Simulation summary

tetragonal TiRh3Ga2 in P4/nmm, No. 129, (001) face, sites: 2 / the study of adsorption in the RPA (on RPBE's orbitals and structures) / energy of CO on one atom less that at its best other site, in the RPA: -0.19 eV